DFT results

1. Y$_{2}$Ni$_{3}$CuP$_{4}$ (P$\bar{4}$m2): r²SCAN CIELAB lightness L* 75, CIELAB a* -1, b* value -1, C* 1
2. Sc$_{2}$NiIn$_{2}$Sn$_{4}$ (Cmmm): r²SCAN CIELAB lightness L* 79, CIELAB a* 0.00, b* value -3, C* 3